Q: What does r2SCAN give for LaPuN3 [P-1]?
A: The magnetic polarization J is 0.31 T.

Q: What does r2SCAN give for zinc vanadium oxide (Zn₃V₂O₈) [#64]?
A: The density-of-states mass of conduction electrons is 10 m0, the effective conduction band density of states (300 K) is 8.1e+20 cm^-3, the splitting between the lowest and second-lowest conduction bands is 0.01 eV, the effective mass of holes is 1.9 m0, the hole DOS effective mass is 2.0 m0 and the VB effective density of states at 300 K is 7e+19 cm^-3.

Q: What does r2SCAN give for scandium iron silicide (ScFeSi₂) [#55]?
A: The magnetic moment per atom is 0.00 μ_B/atom.

Task: estimate the r2SCAN result for strontium nickel boride (SrNi₅B₂) [#71].
Answer: CIE L* 81, CIELAB a* (+ red, − green) 1, color parameter b* 3 and C* value in CIELAB color space 3

Task: estimate the r²SCAN+U result for cobalt manganese chromium oxide (CoMnCr₂O₆) [#146].
Answer: average QTAIM charge of Co 1.42 e, average QTAIM charge of Mn 1.97 e, average QTAIM charge of Cr 1.89 e and average QTAIM charge of O -1.19 e

Task: estimate the r2SCAN result for titanium silicide (Ti₂Si) [#140].
Answer: SC transition temperature (mu star = 0.10) 0.00 K and SC transition temperature (mu star = 0.16) 0.00 K

Task: estimate the r2SCAN result for the Y-Co-Ga compound Y₂Co₅Ga₂ [#166].
Answer: per-atom electron population of the occupied Y(4d) states 2.3, EF-referenced center of mass of the occupied Y 4d partial DOS -2.31 eV, per-atom electron population of the occupied Co(3d) states 7.8, EF-referenced center of mass of the occupied Co 3d partial DOS -2.18 eV, per-atom electron population of the occupied Ga(4s) states 1.2 and EF-referenced center of mass of the occupied Ga 4s partial DOS -7.09 eV

Task: estimate the HSE06 result for a cubic GaP(111)B/cubic AlP(111)A heterostructure, lattice match 3 (remark: not checked against measurements).
Answer: valence band step from AlP to GaP 0.60 eV and conduction band step from AlP to GaP 0.56 eV
Measurements on the interface of AlP with GaP (zincblende) find a valence band offset of 0.55 eV (GaP's edge is the higher).

Q: What does r2SCAN give for NiSbF [#59]?
A: The local magnetic moment on Ni is 0.23 Bohr magnetons.

Q: What does r2SCAN give for MnCuAl2 [P4/mmm]?
A: The real permittivity ε′ at 633 nm is 0.58 and the imaginary part of the dielectric function at 633 nm is 26.

Q: What does PET-MAD-S 1.6 (machine-learned potential) give for cesium lithium antimonide (CsLi₂Sb) [#166]?
A: The cell volume per atom is 32.4 Å³ per atom.

Task: estimate the r²SCAN+U+rVV10 result for Fe3Si4O12 [P1] (remark: the magnetic order is undecided).
Answer: maximum local magnetic moment 3.88 Bohr magnetons, magnetic polarization J 0.21 T and energy of the lowest non-ferromagnetic order relative to the ferromagnetic state -40.4 meV per magnetic atom

Q: What does r2SCAN give for cerium rhodium arsenide (CeRh₂As₂) [#129]?
A: The per-atom electron population of the occupied As(4s) states is 1.5, the EF-referenced center of mass of the occupied As 4s partial DOS is -12.00 eV, the per-atom electron population of the occupied As(4p) states is 3.4 and the EF-referenced center of mass of the occupied As 4p partial DOS is -4.32 eV.

Task: estimate the r2SCAN result for the (131) facet of La-Ag-Ga compound LaAg₄Ga₂ [#65].
Answer: specific surface energy 1.00 J m⁻²

Task: estimate the r2SCAN result for the Cr-Mn-Ga compound CrMn₆Ga₃ [#11].
Answer: magnetic moment per atom 1.12 μ_B/atom

Q: What does SOGGA give for substitutional lead in Ag [#225] (1 of 27 replaced) (remark: doubtful)?
A: The density of states within about 0.4 eV of the Fermi energy is 0.281 states/eV per atom.

Q: What does r2SCAN give for Pd4Si [Cmmm]?
A: The elastic tensor component C44 is 45.3 GPa, the elastic tensor component C55 is 96.1 GPa and the elastic tensor component C66 is 49.5 GPa.

Q: What does r²SCAN+rVV10 give for NbMo₂Se₄S₂ [#160]?
A: The Fermi-level DOS projected onto Nb 4d orbitals (per eV per Nb atom) is 1.57, the Fermi-level DOS projected onto Mo 4d orbitals (per eV per Mo atom) is 0.11, the Fermi-level DOS projected onto Se 4p orbitals (per eV per Se atom) is 0.033 and the Fermi-level DOS projected onto S 3p orbitals (per eV per S atom) is 0.20.

Task: estimate the r2SCAN result for the V-Cr-Mn compound VCrMn [#99].
Answer: volume scaling exponent of the magnetic moment 1.73 and incompressibility K 97.1 GPa

Q: What does r2SCAN give for lanthanum chromium carbide (La₂Cr₂C₃) [#12]?
A: The Vzz(La) is 10.7 ×10²¹ V/m², the EFG asymmetry parameter η at the La site is 0.87, the La quadrupolar coupling constant CQ (absolute value) is 53.4 MHz, the highest ν_NQR(La) is 10.5 MHz, the Vzz(Cr) is 4.51 ×10²¹ V/m² and the EFG asymmetry parameter η at the Cr site is 0.77.

Q: What does r²SCAN with HSE06 band edges give for the hydrogen interstitial in barium magnesium oxide (BaMgO₂) [#129] (at the defect's most favorable μ limit)?
A: The E_form at the VBM (q = +1) is -1.23 eV and the E_form at the VBM (q = -1) is 4.98 eV.

Q: What does r2SCAN give for gold indium germanide (Au₁₄InGe) [#38]?
A: The closest Au–Au contact distance is 2.91 Å, the Au–Ge nearest-neighbor distance is 2.91 Å and the Au–In nearest-neighbor distance is 2.91 Å.

Task: estimate the r2SCAN result for aluminum gallium phosphide (AlGa₃P₄) [#156] (applied [0001]–[11̄00] shear of +5.4%).
Answer: lowest ω_opt(Γ) (< 0 if imaginary) 65.79 cm-1

Task: estimate the r²SCAN+U shifted to the HSE06 gap result for CsNaFe₉(PO₄)₆F₂ [#2].
Answer: refractive index n at 32° from [010] (λ = 589 nm) 1.73, RI at 589 nm (17° from the c axis) 1.73 and n(589 nm) at 38° from the a axis 1.74